Calculated properties

compound; space group; case; method; remark; result; measured
PtSc₃Zn₂; P3̄m1; -; PBEsol with spin–orbit coupling; -; "λep 0.56; proportion of the total e-ph coupling strength λ carried by the three lowest-lying branches 48 %; superconducting Tc 1.2 K; anisotropic superconducting transition temperature 1.4 K; McMillan Tc 1.5 K; Tc^AD 1.5 K"; -
Ba2Ni2Si; R-3m; -; r2SCAN+rVV10; -; (Vxx − Vyy)/Vzz at the Ni site 0.00; -
Zr4CoZn; P4/mcc; -; r2SCAN with spin–orbit coupling; -; orbital magnetic moment of cobalt with spins along the a axis 0.019 Bohr magnetons; -
Nb₂O₇Ra₂(010) slab; Cmcm; -; r²SCAN; -; surface formation energy 0.27 J/m2; -
Ag₂Ba₄Rh; C2/m; -; r²SCAN; -; compression modulus 20 GPa; -
CsO₃Sb; R3̄; -; r2SCAN+rVV10; -; "modulus of the antimony nuclear quadrupole coupling e²Qq/h 17.4 MHz; highest ν_NQR(Sb) 5.21 MHz; Vzz(O) 9.09 ×10²¹ V/m²; (Vxx − Vyy)/Vzz at the O site 0.75; modulus of the oxygen nuclear quadrupole coupling e²Qq/h 5.63 MHz; highest ν_NQR(O) 1.55 MHz"; -
PoSeTh; Pnma; -; r2SCAN+rVV10; -; E_f -1.63 eV atom⁻¹; -
CoGa₂Rh₃; P4/mmm; -; r²SCAN; -; "position of the reflectivity dip 690 nm; R_min at the reflectivity dip 50 %"; -
AlGaAs (Al fraction 0.75)/AlGaAs (Al fraction 0.3125) heterostructure on a (001) GaAs substrate; -; -; HSE06 with spin–orbit coupling; -; "conduction band offset Ec(second layer) − Ec(first layer) 0.012 eV; valence band offset Ev(first layer) − Ev(second layer) -0.255 eV; computed band gap of the first layer 1.961 eV; computed band gap of the second layer 1.718 eV"; -
Al₄O₁₅Sc₂Sr₆; C2; Al(Sc); r2SCAN with HSE06 band edges; further charges may be stable; emission FWHM at 300 K for electron capture in charge state +1 0.74 eV; -
AlHfPt₃; C2/m; -; r²SCAN; -; density of states at the Fermi energy 0.30 per eV per atom; -
m-zirconium(IV) oxide; -; Y(Zr)–Fᵢ complex; HSE06; "Y_Zr–F_i(0) can rearrange into a lower defect; the host may rearrange around Y_Zr–F_i(0); Y_Zr–F_i can rearrange into a lower defect; the host may rearrange around Y_Zr(+1); F_i(+1) can rearrange into a lower defect; F_i can rearrange into a lower defect"; association energy (positive if bound) for Fermi level at the host's own trapped hole's level 1.64 eV; -
Ca3SeS2; P-3m1; F on Se's site, in the growth that favours it most; r2SCAN with HSE06 band edges; -; "formation energy E_f of the defect with charge +1 for a Fermi level at the top of the valence band -1.95 eV; formation energy E_f of the defect with charge 0 for a Fermi level at the top of the valence band 1.12 eV"; -
CuPdRh; P4/nmm; -; r²SCAN; -; "average Bader charge of Rh -0.08 e; average Bader charge of Pd -0.14 e; average Bader charge of Cu 0.22 e"; -
InSb₂Zn₂; I4/mmm; +2.4% biaxial strain in the (110) plane; HSE06; -; "near-Fermi-level density of states (DOS, window half-width ≈ 0.2 eV) 0.271 states/eV per atom; strain energy per atom 4.659 meV per atom; ⟨σ∥⟩ (tension positive) 1.065 GPa"; -
AlLa₂Pd₄Pt₂; C2/m; -; r²SCAN; -; "distance from platinum to the closest atom in its first coordination shell 2.473 Å; maximum distance from Pt to its first-shell neighbors 2.473 Å"; -
PtSSb; P2₁3; -; r²SCAN; -; "vibrational free energy at 50 K 29 meV per atom; vibrational free energy at 100 K 24 meV per atom; vibrational free energy at 200 K 4 meV per atom; vibrational free energy at 298 K -28 meV per atom; vibrational free energy at 600 K -169 meV per atom; vibrational free energy at 1000 K -414 meV per atom"; -
β-W-type InNb₃; -; at 6 GPa; SG4; -; near-Fermi-level density of states (DOS, window half-width ≈ 0.2 eV) 1.499 states/eV per atom; -
MgHg2Se3; Imm2; -; r2SCAN's bands fitted to HSE06's (with spin-orbit coupling); -; band-gap energy of the bands employed, from HSE06 with spin-orbit coupling (SOC) 0.89 eV; -
Ba₆CaSr₈; R3̄; -; r²SCAN; -; C15 -0.6 GPa; -
amorphous (ZrO₂)₀.₅₆(TiO₂)₀.₄₄; -; -; r2SCAN+rVV10; a learned potential made the glass; specific mass 4.84 g/cm3; -
Au(111)/rhombohedral MoS₂(0001) interface; -; -; r2SCAN+rVV10 with HSE06 band edges; this method failed a lab check: a barrier's change between two metals on one substrate; "n-type barrier height 0.577 eV; p-type barrier height 0.833 eV"; Au on MoS2: Schottky barrier for electrons 0.6 eV (monolayer, back-gated transistor contact)
Hf₅Si₄; P4₁2₁2; -; r²SCAN; -; "vibrational free energy at 50 K 39 meV per atom; vibrational free energy at 100 K 36 meV per atom; vibrational free energy at 200 K 20 meV per atom; vibrational free energy at 298 K -5 meV per atom; vibrational free energy at 600 K -126 meV per atom; vibrational free energy at 1000 K -344 meV per atom"; -
Ge₃V₅; P6₃/mcm; -2% uniaxial strain along [1-100]; PBEsol+DMFT; -; "largest long-lived d-shell local moment in the paramagnetic state 0.594 Bohr magnetons; maximum instantaneous local moment of a d shell 2.022 Bohr magnetons; quasiparticle mass renormalisation 1.537"; -